Simulation summary

[DFT-HSE06] trigonal NaInS2 [P3m1, No. 156]: volume of the conventional unit cell (Z = 1) = 92.70 Å³
[DFT-r2SCAN] monoclinic ZnAl2SiO6 [P2/c, No. 13]: conventional cell volume = 750.4 Å³, number of atoms in the cell = 80
[DFT-r2SCAN] W2NiRu [P4/mmm]: volume of the conventional unit cell = 55.56 Å³, number of formula units Z = 1
[DFT-PBEsol] cubic VNi7 [Fm-3m, No. 225]: volume of the conventional unit cell (32 atoms) = 338.2 Å³, volume per atom = 10.57 Å³